DFT-PBE gives GeC2O6 (C222) a unit cell volume (18 atoms) of 193.4 Å³.